Calculated properties

[HSE06+D3] TeO2 [Ima2]: unit cell volume = 401.7 Å³, number of formula units Z = 8
[r2SCAN0] CsPF6 [R-3]: conventional cell volume (hexagonal axes) = 382.6 Å³, number of formula units Z = 3
[PBEsol] Ca2AuGa3 [Cm]: cell volume V (Z = 2) = 247.4 Å³
[r2SCANh] HgZn3O4 [Pmn21]: unit cell volume = 207.4 Å³, number of formula units Z = 2, volume per atom = 12.96 Å³
[HSE06] Pt5Cu7 [Cmmm]: unit-cell volume (24 atoms) = 323.9 Å³, volume per atom = 13.49 Å³
[GFN1-xTB (tight binding)] Co2PtNiSi4 [Pm] (remark: doubtful: it relaxed to a cell whose proportions differ from the given one's by over 8%): volume of the unit cell (8 atoms) = 109.3 Å³
[r2SCAN] α-Fe2O3 [R-3c]: volume of the conventional unit cell (hexagonal axes, 30 atoms) = 309.9 Å³
[SevenNet-0 (machine-learned potential)] ordered Ta0.5Nb0.5P [Imm2]: cell volume (8 atoms) = 128.6 Å³
[r2SCAN] RuAl [P2/m]: unit cell volume = 26.53 Å³, number of atoms in the cell = 2
[r2SCAN] monoclinic BaIrO3 [C2/m]: unit-cell volume = 841.8 Å³, number of atoms in the cell = 60
[r2SCAN] Ta3WMn4 [Pmmm]: unit-cell volume (8 atoms) = 111.0 Å³
[r2SCAN] Ca3Ag3Sb2P [P-62m]: volume of the conventional unit cell = 210.2 Å³, number of formula units Z = 1, volume per atom = 23.35 Å³
[HSE06] Ag2GeS3 [Cmc21]: volume of the conventional unit cell (Z = 4) = 544.6 Å³
[MACE-MPA-0 (machine-learned potential)] CsKRb2Li4Te4 [I4mm]: unit-cell volume (24 atoms) = 796.9 Å³, volume per atom = 33.20 Å³
[r2SCAN] NbRuAs [F-43m]: unit-cell volume (Z = 4) = 209.2 Å³
[rigid-ion Morse (force field)] Sc2GeO5 [C2/c]: cell volume = 1218 Å³, number of formula units Z = 12
[PBEsol] Li3AgCl4 [R3m]: unit cell volume (hexagonal axes) = 513.2 Å³, number of formula units Z = 3
[r2SCAN] Ti2CoIr2CuGa2 [P-4m2]: unit cell volume (Z = 1) = 110.0 Å³, volume per atom = 13.75 Å³
[MACE-MPA-0 (machine-learned potential)] CoCrSi2 [P21]: unit cell volume = 92.61 Å³, number of formula units Z = 2, volume per atom = 11.58 Å³
[PBE+U] CoFeO2 [C2/m]: unit cell volume = 82.80 Å³, number of atoms in the cell = 8
[PET-OMat-S (machine-learned potential)] CoAg2PdIn2 [P3m1]: unit cell volume (Z = 1) = 104.2 Å³, volume per atom = 17.37 Å³
[BEEF-vdW] CaAlLaAg [P4mm]: conventional cell volume = 108.7 Å³, number of atoms in the cell = 4, volume per atom = 27.17 Å³
[r2SCAN] CsGeSb [P63mc]: conventional cell volume = 219.9 Å³, number of atoms in the cell = 6
[r2SCAN+rVV10] LiCuTe [P4/nmm]: unit cell volume (Z = 2) = 113.2 Å³
[r2SCAN] L12 Pd3Sn [Pm-3m]: unit cell volume (4 atoms) = 64.09 Å³
[PBEsol] Sc2In2YN5 [Imm2]: unit cell volume (20 atoms) = 248.1 Å³, volume per atom = 12.40 Å³
[PBEsol] B2 TiRu: volume of the unit cell (2 atoms) = 28.25 Å³
[r2SCAN] AcGaN2 [Pmmn]: volume of the conventional unit cell = 117.9 Å³, number of formula units Z = 2
[r2SCAN] Pd3AgHg3 [C2/m]: cell volume = 496.0 Å³, number of atoms in the cell = 28
[r2SCAN] TiNbMo [P-3m1]: unit cell volume = 99.96 Å³, number of formula units Z = 2
[r2SCAN] Ta6FeRu [C2/m]: unit cell volume = 523.5 Å³, number of atoms in the cell = 32
[r2SCAN] Ga3AlAs4 [Fmm2]: unit cell volume = 729.2 Å³, number of formula units Z = 4, volume per atom = 22.79 Å³